Calculated properties

Compound & Symmetry & Method & Result \\
\hline
In$_2$Si$_2$O$_7$ & C2/m & r²SCAN shifted to the HSE06 gap & onset of direct absorption at 1 per μm 4.93 eV; theoretical onset above band gap 0.21 eV; onset of direct absorption at 10 per μm 6.36 eV; direct absorption at 589 nm 0.00 per μm; efficiency of an ideal solar cell 0.5 μm thick by direct absorption 0.0 % \\
FeReF$_7$ & C2/c & r²SCAN+U+rVV10 & density 4.64 g/cm³; energy above competing phases 49 meV/atom \\